Computed values

DFT (r2SCAN) run on PtPd6Ge [Cmmm] finished: DOS at the Fermi level = 0.87 per eV per atom
r2SCAN with HSE06 band edges run on ordered Ga0.75Al0.25P [P-43m], P-on-Al antisite defect, under the most favorable growth conditions for the defect finished: formation energy (E_F = E_g/2) = 1.89 eV
DFT (r2SCAN) run on TmAgSn [P-62m] finished: N(E_F) with SOC = 0.13 per eV per atom
DFT (r2SCAN) run on Rb2ScSi4O10F [I4/m] finished: d_NN(Si–O) = 1.58 Å, d_NN(Sc–F) = 2.02 Å, d_NN(Rb–O) = 2.92 Å
DFT (r2SCAN) run on 6R-CaSi2 finished: Ca 3d partial density of states at the Fermi level per eV per Ca atom = 0.19, Si 3p partial density of states at the Fermi level per eV per Si atom = 0.081
r2SCAN+rVV10 run on BiInS2 [R-3m] finished: L* (CIELAB colour) = 69, color coordinate a* = -12, b* value = 0.00, chroma (C*_ab) = 12
PET-MAD-S 1.6 (machine-learned potential) run on ordered Zn0.5Cd0.5CN2 [R-3m], 1/1 superlattice finished: Hill-averaged shear modulus G_H = 30.02 GPa, VRH Young's modulus = 82.40 GPa, elastic constant C11 = 119.5 GPa, elastic constant C12 = 77.66 GPa, elastic constant C13 = 83.59 GPa, elastic constant C33 = 326.3 GPa
HSE06+D3 run on ordered Hg0.5Zn0.5S [P-4m2] finished: calculated bandgap = 1.64 eV
DFT (r2SCAN) run on Ga12Au7Ba2 [P-3] finished: Ga 4p orbital occupancy per atom = 2.2, band center ε_4p − E_F of occupied Ga states = -3.68 eV
r2SCAN with HSE06 band edges run on SrTeO4 [Pbcn], Y on Sr's site, in the growth that favours it most finished: defect formation energy at the valence band maximum (q = +1) = -2.04 eV, defect formation energy at the valence band maximum (q = -1) = 5.13 eV
DFT (r2SCAN) run on Co7Zr4Ge6 [Im-3m] finished: bulk elastic modulus = 164 GPa
DFT (r2SCAN) run on Sn12YLa3 [P4/mmm], Mössbauer signal from 119Sn nuclei finished: average Mössbauer isomer shift (IS) referenced to CaSnO3 or SnO2 = 2.48 mm/s